Calculated properties

## STeTi (P-3m1)
rVV10 results
unit cell volume (Z = 2): 139.9 Å³

## Ag2BaP2 (I4/mmm)
DFT-r2SCAN results
unit cell volume (10 atoms): 213.4 Å³